Simulation summary

Crystal & Symmetry & Method & Position of the reflectivity dip [nm] & dip reflectivity R_dip [%] \\
\hline
LaPt2Zn & #166 & r2SCAN & 550 & 48 \\
Ag5TeSe2 & I4/mmm & r2SCAN+rVV10 & 560 & 30 \\
Sc2Pd3Au2 & #12 & r2SCAN & 470 & 45 \\
Cu6ZnIn & #25 & r2SCAN & 390 & 39 \\
ScIr2PdB & #123 & r2SCAN & 450 & 47 \\
Pd2AgBi & #225 & r2SCAN & 650 & 38 \\
Hf3Ir5B2 & #127 & r2SCAN & 540 & 45 \\
Sr2Cu3AuAs4 & P-4m2 & r2SCAN & 600 & 33 \\
Ti3Sn & #223 & r2SCAN & 420 & 46 \\
NiAs-type CoSb & P63/mmc & r2SCAN & 410 & 39 \\
MgSc3S4 & I4/mmm & r2SCAN & 440 & 3 \\
MgNiSb & #62 & r2SCAN & 650 & 37 \\
ScZr3C2Te2 & P3m1 & r2SCAN & 420 & 34 \\
La4PtAg2In & #166 & r2SCAN & 700 & 52 \\
NiPd4Al5 & #123 & r2SCAN & 510 & 24 \\
La2Cu2Ag & Cmmm & r2SCAN & 430 & 40 \\